Compound, Symmetry, Functional, Result
Bi8PdRh3, C2/m, r2SCAN+D3(BJ)-ATM, cell volume (Z = 2) 583.6 Å³; volume per atom 24.31 Å³
Zr4GaSiC2, P-6m2, PBEsol, unit cell volume 129.7 Å³; number of atoms in the cell 8; volume per atom 16.21 Å³
PtTe2, Pa-3, r²SCAN, unit-cell volume 294.2 Å³; number of formula units Z 4; volume per atom 24.51 Å³
SbNiS3, C2/m, rVV10, volume of the unit cell 404.6 Å³; number of atoms in the cell 20; volume per atom 20.23 Å³
TaS, P-6m2, PET-OMAD-S (machine-learned potential), unit-cell volume (Z = 1) 30.02 Å³; volume per atom 15.01 Å³
rock-salt ZrC, -, PBEsol, cell volume V 101.7 Å³; number of atoms in the cell 8; volume per atom 12.71 Å³
CaYCd2, Fm-3m, r2SCAN+SOC, cell volume 425.0 Å³; number of atoms in the cell 16
rock-salt LiCl, -, r²SCAN, unit cell volume (8 atoms) 134.0 Å³
Sr3AlO4F, I4/mcm, PBEsol, cell volume V (Z = 4) 503.3 Å³; volume per atom 13.98 Å³
GdBiCr2O8, Imm2, r2SCAN+U, unit cell volume 334.8 Å³; number of atoms in the cell 24; volume per atom 13.95 Å³
NaCuClI, P4/mmm, PBEsol, unit cell volume (4 atoms) 92.34 Å³
Mo2TiSiC4, P3m1, HSE06, volume of the unit cell (8 atoms) 96.13 Å³